compound & symmetry & method & plasma energy of the free electrons [eV] \\
\hline
La2SnO2 & I4/mmm & r²SCAN, from the optical spectrum & 4.04 \\
Rh5Ge3 & Pbam & r²SCAN, from the optical spectrum & 2.55 \\
Dy3Cd8 & R-3m & r²SCAN+rVV10, from the optical spectrum & 2.90 \\
Fe5Al4Si & P4/mmm & r²SCAN, from the optical spectrum & 3.07 \\